RbScF2Cl2 (P4/mmm) was studied in PET-MAD-S 1.6 (machine-learned potential), where its unit cell volume equals 139.4 Å³ and its number of formula units Z equals 1.